Calculated properties

With r2SCAN with HSE06 band edges, we obtain for magnesium incorporated on the yttrium sublattice in cubic pyrochlore Y2Ge2O7 (remark: further charges may be stable) a transition level above valence band (0/-1) of 1.19 eV and a transition level below conduction band (0/-1) of 4.00 eV. With HSE, we obtain for interstitial zirconium in monoclinic ZrO2 (remark: further charges may be stable) a transition level above valence band (+1/0) of 4.55 eV and a transition level below conduction band (+1/0) of 0.71 eV. With HSE, we obtain for a carbon interstitial in amorphous lanthanum-oxygen (40 at.% La and 60 at.% O) (site-averaged) (remark: this method failed its lab check; a learned potential made the glass; often metastable) a transition level above valence band (+1/0) of 3.54 eV, a transition level below conduction band (+1/0) of 1.25 eV, a transition level above valence band (0/-1) of 3.31 eV, a transition level below conduction band (0/-1) of 1.48 eV, a transition level above valence band (-1/-2) of 3.41 eV and a transition level below conduction band (-1/-2) of 1.38 eV. Calculations on F on Te's site in Ga2TeS2 [I41md] with r2SCAN+rVV10 with HSE06 band edges yield a transition level above valence band (+1/0) of 1.32 eV, a transition level below conduction band (+1/0) of 1.70 eV, a transition level above valence band (0/-1) of 1.55 eV and a transition level below conduction band (0/-1) of 1.47 eV. With r2SCAN with HSE06 band edges, we obtain for nitrogen incorporated on the oxygen sublattice in calcio-olivine (Ca2SiO4) (Wyckoff 4c, x = 0.41, y = 0.25, z = 0.25) a transition level above valence band (+1/0) of 1.12 eV, a transition level below conduction band (+1/0) of 4.81 eV, a transition level above valence band (0/-1) of 2.83 eV and a transition level below conduction band (0/-1) of 3.10 eV. Calculations on Cl on S's site next to interstitial H in 2H-WS2 [P63/mmc] with HSE yield a transition level above valence band (+2/0) of 0.39 eV, a transition level below conduction band (+2/0) of 1.12 eV and a transition level above valence band (0/-1) of 1.30 eV. With HSE, we obtain for interstitial oxygen in Ca2Se3O8 [P-1] (remark: further charges may be stable) a transition level above valence band (0/-2) of 2.86 eV and a transition level below conduction band (0/-2) of 2.06 eV. Calculations on interstitial O in SrV2O6 [C2/m] with DD-RSH-CAM (remark: The perfect crystal gains by a distortion that a defect or a carrier set off in another calculation, so it is probably unstable at 0 K, and these numbers are for the undistorted form) yield a transition level above valence band (+1/0) of 2.52 eV, a transition level below conduction band (+1/0) of 2.78 eV, a transition level above valence band (0/-2) of 3.67 eV and a transition level below conduction band (0/-2) of 1.63 eV.